DFT results

P-6m2 tungsten carbide (10-11) on Fm-3m magnesium germanide (111) was studied in r2SCAN+rVV10 (remark: this method failed a lab check: work of separation), where its ideal work of separation (W_sep) equals 2.60 J m-2.

Within HSE06+BSE, cubic CsKPdH6 (cesium potassium palladium hydride) in F-43m, #216 is found to have a lowest bright exciton energy of 3.599 eV and a real part of the complex refractive index at 589 nm with excitonic effects of 1.977.

Within r2SCAN with spin–orbit coupling, n-type conduction in orthorhombic Na2Mg2RuH8 (sodium magnesium ruthenium hydride) in Pbam, #55 is found to have a thermopower at 600 K for a doping level of 1e+18 cm⁻³ of -645 μV/K, a thermopower at 600 K for a doping level of 1e+19 cm⁻³ of -446 μV/K, a thermopower at 600 K for a doping level of 1e+20 cm⁻³ of -249 μV/K and a thermopower at 600 K for a doping level of 1e+21 cm⁻³ of -81 μV/K.

Within r2SCAN+rVV10, rhombohedral PaH2I2 in R-3m, #166 is found to have a dNN(Pa–H) of 2.26 Å and a dNN(H–I) of 2.74 Å.